Computed values

| Formula | Space group | Theory | Result |
|---|---|---|---|
| HgIn4Te3 | P2/c | r2SCAN+rVV10 | unit-cell volume (16 atoms) 469.8 Å³ |
| BaCaGaGe | Amm2 | r2SCAN | unit-cell volume (8 atoms) 246.5 Å³ |
| CaCo2O4 | Cmcm | r2SCAN | unit-cell volume 265.7 Å³; number of atoms in the cell 28 |
| WCuAl2 | P4/mmm | PET-OMAD-S (machine-learned potential) | unit-cell volume 55.40 Å³; number of atoms in the cell 4 |